{"compound": "Sr₃PbNiO₆", "space_group": "R-3c, rhombohedral", "method": "r2SCAN+U", "vib. entropy (50 K) [J/(mol K)]": 18, "vib. entropy (100 K) [J/(mol K)]": 70, "vib. entropy (200 K) [J/(mol K)]": 180, "vib. entropy (298 K) [J/(mol K)]": 267, "vib. entropy (600 K) [J/(mol K)]": 443, "vib. entropy (1000 K) [J/(mol K)]": 580}
{"compound": "K2(OH)Br", "space_group": "P21/m", "method": "r²SCAN", "vib. entropy (50 K) [J/(mol K)]": 25.5, "vib. entropy (100 K) [J/(mol K)]": 67.0, "vib. entropy (200 K) [J/(mol K)]": 127.0, "vib. entropy (298 K) [J/(mol K)]": 167.0, "vib. entropy (600 K) [J/(mol K)]": 244.0, "vib. entropy (1000 K) [J/(mol K)]": 302.5}
{"compound": "zuktamrurite (FeP₂)", "method": "r²SCAN", "vib. entropy (50 K) [J/(mol K)]": 0.6, "vib. entropy (100 K) [J/(mol K)]": 6.6, "vib. entropy (200 K) [J/(mol K)]": 28.5, "vib. entropy (298 K) [J/(mol K)]": 50.1, "vib. entropy (600 K) [J/(mol K)]": 96.3, "vib. entropy (1000 K) [J/(mol K)]": 133.2}
{"compound": "Na₂HPO₃·5H₂O", "space_group": "Pmn2₁, orthorhombic", "method": "r2SCAN+rVV10", "vib. entropy (50 K) [J/(mol K)]": 24, "vib. entropy (100 K) [J/(mol K)]": 86, "vib. entropy (200 K) [J/(mol K)]": 209, "vib. entropy (298 K) [J/(mol K)]": 308, "vib. entropy (600 K) [J/(mol K)]": 541, "vib. entropy (1000 K) [J/(mol K)]": 750}
{"compound": "Sr2NH", "space_group": "R-3m", "method": "r²SCAN", "vib. entropy (50 K) [J/(mol K)]": 9.6, "vib. entropy (100 K) [J/(mol K)]": 32.0, "vib. entropy (200 K) [J/(mol K)]": 70.8, "vib. entropy (298 K) [J/(mol K)]": 100.8, "vib. entropy (600 K) [J/(mol K)]": 162.4, "vib. entropy (1000 K) [J/(mol K)]": 211.6}
{"compound": "LaYRu4P4", "space_group": "P4/mmm", "method": "r²SCAN", "vib. entropy (50 K) [J/(mol K)]": 22, "vib. entropy (100 K) [J/(mol K)]": 80, "vib. entropy (200 K) [J/(mol K)]": 191, "vib. entropy (298 K) [J/(mol K)]": 275, "vib. entropy (600 K) [J/(mol K)]": 438, "vib. entropy (1000 K) [J/(mol K)]": 563}
{"compound": "Sr2MnMoO6", "space_group": "I4/m", "method": "r2SCAN+U", "vib. entropy (50 K) [J/(mol K)]": 15, "vib. entropy (100 K) [J/(mol K)]": 59, "vib. entropy (200 K) [J/(mol K)]": 150, "vib. entropy (298 K) [J/(mol K)]": 225, "vib. entropy (600 K) [J/(mol K)]": 379, "vib. entropy (1000 K) [J/(mol K)]": 502}
{"compound": "Li₆CoCl₈ Suzuki phase", "method": "r2SCAN+U", "vib. entropy (50 K) [J/(mol K)]": 30, "vib. entropy (100 K) [J/(mol K)]": 129, "vib. entropy (200 K) [J/(mol K)]": 316, "vib. entropy (298 K) [J/(mol K)]": 448, "vib. entropy (600 K) [J/(mol K)]": 700, "vib. entropy (1000 K) [J/(mol K)]": 890}